DFT results

formula & method & remark & eWF [eV] \\
\hline
crystalline VWN2 gate electrode on amorphous hafnium oxide, with 2 interfacial O atoms per nm² & r2SCAN & a learned potential made the glass; this method failed its lab check & 4.400 \\